First-principles data

r²SCAN+rVV10 gives La6Ge2AsSe3 (space group C2/m) a shear modulus of elasticity of 40.1 GPa, a Young's modulus E of 101 GPa, a Poisson ratio (ν) of 0.25, a ρ_calc of 6.07 g/cc, a bulk modulus (K) of 67.4 GPa and an A_U of 1.1.
r2SCAN meta-GGA predicts that Bi7O20S3 (space group P1) has a shear modulus of elasticity of 39 GPa and a Young's modulus E of 103 GPa.
r2SCAN meta-GGA predicts that Ac2PH2Cl (space group P-3m1) has a shear modulus of elasticity of 38.9 GPa, a Young's modulus E of 94.6 GPa, a Poisson ratio (ν) of 0.22, a ρ_calc of 6.77 g/cc, a bulk modulus (K) of 52.5 GPa and an A_U of 0.64.
r2SCAN meta-GGA predicts that NiSc2Ge (space group P21/m) has a shear modulus of elasticity of 56.2 GPa, a Young's modulus E of 142 GPa, a Poisson ratio (ν) of 0.26, a ρ_calc of 5.15 g/cc, a bulk modulus (K) of 99.1 GPa and an A_U of 0.85.
r2SCAN meta-GGA predicts that ZrRuAl2 (space group P4/mmm) has a shear modulus of elasticity of 90.5 GPa, a Young's modulus E of 225 GPa, a Poisson ratio (ν) of 0.24, a ρ_calc of 6.31 g/cc, a bulk modulus (K) of 146 GPa and an A_U of 0.15.
r²SCAN+U gives VLaO3 (space group Pnma) a shear modulus of elasticity of 87 GPa and a Young's modulus E of 224 GPa.
r2SCAN meta-GGA gives NbHfSi2 (space group Pmc21) a shear modulus of elasticity of 102 GPa, a Young's modulus E of 256 GPa, a Poisson ratio (ν) of 0.26, a ρ_calc of 8.44 g/cc, a bulk modulus (K) of 176 GPa and an A_U of 0.34.
r2SCAN meta-GGA predicts that Mg3Ag4 (space group I4/mmm) has a shear modulus of elasticity of 27.8 GPa, a Young's modulus E of 74.1 GPa, a Poisson ratio (ν) of 0.33, a ρ_calc of 6.69 g/cc, a bulk modulus (K) of 74.3 GPa and an A_U of 4.6.